First-principles data

Within DFT (PBEsol), HfZr2VN4 (space group C2) is found to have an average of the 6 shortest interatomic distances from the V site of 2.200 Å.